Simulation summary

Crystal & Space group & Theory & Remark & Result \\
\hline
strontium pernitride & I4/mmm, #139 & rev-vdW-DF2 & - & magnetic moment per formula unit 0.00 μB \\
Nb2CBr2 & P-3m1, #164 & rev-vdW-DF2 & - & net moment per formula unit 0.00 μB \\
Ba3(BO3)As & P63/mmc & HSEsol & - & magnetic moment 0.00 μB/formula unit \\
barium chromate(VI) & I41/a, #88 & r2SCAN & - & magnetic moment 0.00 μB per formula unit \\
Mn-Re-Al compound Mn2ReAl5 & Amm2, #38 & LDA & another spin order may be lower & total spin moment per formula unit 4.62 μB \\
Ag11V6O26 & P-1 & r2SCAN+U & - & magnetic moment 0.00 μB/formula unit \\
strontium iridium manganese oxide Sr2IrMnO6 & P21/c, #14 & r2SCAN & another spin order may be lower & magnetic moment 2.0 μB per formula unit \\
La-Cu-Ga-Al compound La6Cu5GaAl18 & P4mm, #99 & r2SCAN & - & magnetic moment 0.00 μB/formula unit \\
potassium copper sulfide KCuS & Pnma, #62 & HSE06 & - & magnetic moment 0.00 μB per formula unit \\
iron nickel oxide FeNiO2 & C2/m, #12 & PBE & - & total magnetic moment 0.00 μB per formula unit \\
magnesium nickel oxide MgNi2O3 & P-3m1, #164 & r2SCAN & other calculations of this phase find no net moment & total magnetic moment 4.00 μB/formula unit \\
TiCo5Bi & P3 & r2SCAN & the magnetic order is undecided & total magnetic moment per formula unit 7.34 μB \\
thorium silver arsenide ThAg2As2 & R-3m, #166 & HSE06 & - & total magnetic moment per formula unit 0.00 μB \\
cesium calcium indium chloride Cs6Ca5In4Cl20 & P1, #1 & r2SCAN+rVV10 & - & magnetic moment per formula unit 0.00 μB \\
hafnium tungsten silicide Hf2WSi2 & P4/mbm, #127 & r2SCAN & - & magnetic moment per formula unit 0.00 μB \\
silver thioaluminate & R-3m, #166 & r2SCAN+rVV10 & - & total magnetic moment 0.00 μB per formula unit \\